orthorhombic WCr5 (Cmmm) / r²SCAN / volume-normalized absorption cross section of a small nanosphere in water (400–700 nm): 6.9 μm²/μm³ / volume-normalized absorption cross section of a small nanosphere in water (700–1350 nm): 2.1 μm²/μm³